First-principles data

| Formula | Space group | System | Method | Remark | Result |
|---|---|---|---|---|---|
| TaRu2P2 (tantalum ruthenium phosphide) | P-3m1, trigonal | - | optPBE-vdW | - | formation energy -0.5 eV per atom |
| K2CoSe2 (potassium cobalt selenide) | Ibam, orthorhombic | 300 K | r2SCAN+rVV10 | - | κ-weighted median phonon group velocity for transport along the least conductive direction 1.2 km/s; median heat-carrier lifetime in the least thermally conductive direction 7.9 ps |
| NaSr3IrO6 (sodium strontium iridium oxide) | R-3c, rhombohedral | - | DFT-r2SCAN | - | 5d orbital population per Ir atom (occupied states) 6.4; Ir 5d-band center vs. VBM (occupied states) -4.54 eV; 2p orbital population per O atom (occupied states) 5.1; O 2p-band center vs. VBM (occupied states) -3.17 eV |
| SrAl2Se4 (strontium aluminum selenide) | Cccm, orthorhombic | - | r2SCAN+rVV10 and r2SCAN | - | vibrational frequency with the highest IR intensity 326 cm-1; integrated intensity of the strongest infrared absorption band 711 km/mol; combined IR intensity of all vibrational modes 2069 km/mol; ω_LO,max 415 cm-1 |
| BiMnO5 (bismuth manganese oxide) | C2/c, monoclinic | (010) slab | r2SCAN+rVV10 | - | surface ionisation potential from a semi-local functional 7.12 eV; depth of the conduction band minimum below the vacuum level in semilocal DFT 6.31 eV |
| monoclinic ZrO2 | P21/c | N on O's site next to interstitial F | DFT-HSE06 | N_O–F_i(+3) can rearrange into a lower defect; the host may rearrange around N_O–F_i(+3); N_O–F_i can rearrange into a lower defect | total magnetization for charge state q = +3 1 μ_B |
| C15H12N2OS | P-1 | - | r2SCAN+rVV10 | - | m*_DOS (electrons) 5.2 m_e; CB effective density of states at 300 K 3e+20 cm^-3; energy difference between the first and second conduction bands 0.02 eV; hole effective mass 4.1 m_e; effective hole mass for density of states calculations 4.6 m_e; valence-band effective DOS at 300 K 2.5e+20 cm^-3 |
| α-MnTe2O5 | - | - | r2SCAN+U shifted to the HSE06 gap | - | long-wavelength limit of the optical refractive index n_∞ 2.00; ion-clamped dielectric constant 4.00; real part of the complex refractive index at 589 nm 2.06; long-wavelength Δn 0.154; birefringence at 589 nm 0.173; reciprocal dispersive power 26 |